Simulation summary

When In₅Ti₂ (space group Cmmm, #65) is calculated with r²SCAN, the mass density is 7.17 g/cm^3, the cohesive energy of the solid is 3.22 eV per atom and the density of states at the Fermi level is 0.343 per eV per atom.
When β-TeI (space group C2/m, #12) is calculated with r2SCAN+rVV10, the mass density is 5.46 g/cm^3, the energy relative to the most stable decomposition products is 0 meV/atom and the cohesive energy of the solid is 2.07 eV per atom. In the lab, it shows a density of 5.56 g/cm³ (β, single crystal).
When ThB₆ (space group Pm-3m, #221) is calculated with r²SCAN, the mass density is 7.11 g/cm^3, the energy relative to the most stable decomposition products is -31 meV/atom, the cohesive energy of the solid is 6.68 eV per atom and the density of states at the Fermi level is 0.20 per eV per atom. Experimentally, it has a density of 7.1 g/cm³ (CaB6 type, X-ray density) and a cohesive energy of 6.26 eV per atom (cubic, atomization energy from thermochemical data at 298 K).
We ran r2SCAN+D4 on ordered SeBr₁.₅Cl₁.₅ (space group P-1, #2) and found that its mass density is 3.53 g/cm^3 and its energy relative to the most stable decomposition products is 34 meV/atom.
We ran GGA-PBEsol on ordered Sc₀.₅Al₀.₅N (space group P4/mmm, #123) and found that its mass density is 4.190 g/cm^3, its mean distance to the closest neighbouring atom is 2.144 Å, its lattice parameter a is 3.032 Å, its c-axis length is 4.308 Å and its average nearest-neighbor distance at the 6-coordinate Al site is 2.147 Å.
When ZrSiS (space group P4/nmm, #129) is calculated with GGA-PBE, the mass density is 4.89 g/cm^3, the energy relative to the most stable decomposition products is -90 meV/atom, the cohesive energy of the solid is 5.84 eV per atom and the density of states at the Fermi level is 0.14 per eV per atom. In the lab, ZrSiS (P4/nmm) shows a density of 4.96 g/cm³ (tetragonal, calculated from X-ray cell).
We ran r²SCAN on Hf₂BiAgO₆ (space group Pmc2₁, #26) and found that its mass density is 9.76 g/cm^3, its energy relative to the most stable decomposition products is 41 meV/atom and its cohesive energy of the solid is 6.08 eV per atom.
We ran r²SCAN on SbO₅P (space group C2/c, #15) and found that its mass density is 4.43 g/cm^3, its energy relative to the most stable decomposition products is -105 meV/atom and its cohesive energy of the solid is 4.82 eV per atom.
We ran r²SCAN on IrLaGe₂ (space group Cmcm, #63) and found that its mass density is 9.48 g/cm^3, its energy relative to the most stable decomposition products is -42 meV/atom, its cohesive energy of the solid is 5.60 eV per atom and its density of states at the Fermi level is 0.45 per eV per atom.
When Mo₆HgSe₆S₂ (space group R-3, #148) is calculated with r²SCAN, the mass density is 6.94 g/cm^3, the cohesive energy of the solid is 4.29 eV per atom and the density of states at the Fermi level is 0.328 per eV per atom.
We ran r²SCAN on AlWTi₂ (space group I4/mmm, #139) and found that its mass density is 8.00 g/cm^3, its energy relative to the most stable decomposition products is 29 meV/atom, its cohesive energy of the solid is 5.50 eV per atom and its density of states at the Fermi level is 0.72 per eV per atom.
When TaKOCl₄ (space group C2/m, #12) is calculated with r²SCAN, the mass density is 3.63 g/cm^3, the energy relative to the most stable decomposition products is 3 meV/atom and the cohesive energy of the solid is 4.53 eV per atom.
When PdZr₂Sb₃ (space group P-4m2, #115) is calculated with r²SCAN, the mass density is 8.04 g/cm^3, the cohesive energy of the solid is 4.52 eV per atom and the density of states at the Fermi level is 0.45 per eV per atom.
We ran r²SCAN on InSBr (space group P2₁/c, #14) and found that its mass density is 4.38 g/cm^3, its energy relative to the most stable decomposition products is -1 meV/atom and its cohesive energy of the solid is 3.11 eV per atom.
We ran GGA-PBE on AlGaO₃ (space group Pm-3m, #221) and found that its mass density is 4.836 g/cm^3, its mean distance to the closest neighbouring atom is 1.990 Å, its lattice parameter a is 3.676 Å and its average nearest-neighbor distance at the 12-coordinate Ga site is 2.600 Å.
When Bi₂B₃O₁₀P (space group P1, #1) is calculated with r²SCAN, the mass density is 5.35 g/cm^3, the energy relative to the most stable decomposition products is 54 meV/atom and the cohesive energy of the solid is 5.60 eV per atom.
When Bi₄Nb (space group P4/mcc, #124) is calculated with GGA-PBE, the mass density is 9.85 g/cm^3, the energy relative to the most stable decomposition products is -17 meV/atom, the cohesive energy of the solid is 3.44 eV per atom and the density of states at the Fermi level is 0.45 per eV per atom.
When AlK₃P₂ (space group Ibam, #72) is calculated with r²SCAN, the mass density is 1.97 g/cm^3, the energy relative to the most stable decomposition products is -32 meV/atom and the cohesive energy of the solid is 2.79 eV per atom.
We ran r²SCAN on V₂Mg₃O₈ (space group R-3m, #166) and found that its mass density is 3.53 g/cm^3, its energy relative to the most stable decomposition products is 19 meV/atom and its cohesive energy of the solid is 5.68 eV per atom. In experiments on V2Mg3O8 (orthorhombic, Cmce), the density is 3.473 g/cm³ (calculated crystallographic density).
We ran r²SCAN on Ti₃AlN₅ (space group Cm, #8) and found that its mass density is 4.39 g/cm^3 and its cohesive energy of the solid is 6.18 eV per atom.
We ran r²SCAN on NaOsO3 (space group Pm-3m) and found that its mass density is 7.65 g/cm^3, its energy relative to the most stable decomposition products is 53 meV/atom and its cohesive energy of the solid is 4.94 eV per atom.
When Zr6Rh2Au (space group I4/mcm) is calculated with r²SCAN, the mass density is 8.68 g/cm^3, the energy relative to the most stable decomposition products is 21 meV/atom, the cohesive energy of the solid is 5.92 eV per atom and the density of states at the Fermi level is 1.11 per eV per atom.
When Zn₁₄Rh₃La₂ (space group R-3m, #166) is calculated with r²SCAN, the mass density is 8.07 g/cm^3, the cohesive energy of the solid is 2.77 eV per atom and the density of states at the Fermi level is 0.48 per eV per atom.
When Pd₂Mg₂Ca (space group I4/mmm, #139) is calculated with r²SCAN, the mass density is 4.80 g/cm^3, the energy relative to the most stable decomposition products is 74 meV/atom, the cohesive energy of the solid is 3.31 eV per atom and the density of states at the Fermi level is 0.34 per eV per atom.
When HfCo2 (space group P63/mmc) is calculated with r²SCAN, the mass density is 12.03 g/cm^3, the cohesive energy of the solid is 5.52 eV per atom and the density of states at the Fermi level is 0.87 per eV per atom.
When Ni₄CoLa (space group Cmmm, #65) is calculated with r²SCAN, the mass density is 8.42 g/cm^3, the energy relative to the most stable decomposition products is 35 meV/atom, the cohesive energy of the solid is 4.72 eV per atom and the density of states at the Fermi level is 0.75 per eV per atom.
When NbZr₃N₄ (space group Cmmm, #65) is calculated with GGA-PBEsol, the mass density is 7.665 g/cm^3, the mean distance to the closest neighbouring atom is 2.248 Å, the lattice parameter a is 6.372 Å, the unit-cell edge length b is 9.006 Å, the c-axis length is 3.191 Å and the average nearest-neighbor distance at the 6-coordinate Nb site is 2.245 Å.
We ran r²SCAN on β-Li₃PS₄ and found that its mass density is 1.84 g/cm^3, its energy relative to the most stable decomposition products is 21 meV/atom and its cohesive energy of the solid is 3.55 eV per atom.
When BiAgO₂ (space group P2₁/m, #11) is calculated with r²SCAN, the mass density is 8.09 g/cm^3, the energy relative to the most stable decomposition products is 13 meV/atom and the cohesive energy of the solid is 3.56 eV per atom.
When Rh₃LaBa₂Si₃ (space group Pmmn, #59) is calculated with r2SCAN+rVV10, the mass density is 5.75 g/cm^3, the energy relative to the most stable decomposition products is 43 meV/atom, the cohesive energy of the solid is 5.38 eV per atom and the density of states at the Fermi level is 0.49 per eV per atom.
We ran r²SCAN on BeNi₂Si₂ (space group P3m1, #156) and found that its mass density is 5.35 g/cm^3, its energy relative to the most stable decomposition products is 48 meV/atom, its cohesive energy of the solid is 4.91 eV per atom and its density of states at the Fermi level is 0.22 per eV per atom.
When ordered Na₁.₅Li₀.₅Te (space group Pn-3m, #224) is calculated with GGA-PBEsol, the mass density is 3.077 g/cm^3, the mean distance to the closest neighbouring atom is 3.073 Å, the lattice parameter a is 7.097 Å, the average nearest-neighbor distance around Li (CN = 4) is 3.073 Å and the average nearest-neighbor distance around Na (CN = 4) is 3.073 Å.